LiAlCl4 (lithium aluminum chloride) [No. 14] by r²SCAN => rms atomic displacement of lithium per Cartesian direction at 0 K 0.116 angstrom, rms atomic displacement of aluminum per Cartesian direction at 0 K 0.060 angstrom, rms atomic displacement of chlorine per Cartesian direction at 0 K 0.070 angstrom
ZnRb2GeSe4 [No. 121] by r2SCAN+rVV10 => rms atomic displacement of rubidium per Cartesian direction at 0 K 0.052 angstrom, rms atomic displacement of zinc per Cartesian direction at 0 K 0.051 angstrom, rms atomic displacement of germanium per Cartesian direction at 0 K 0.043 angstrom, rms atomic displacement of selenium per Cartesian direction at 0 K 0.046 angstrom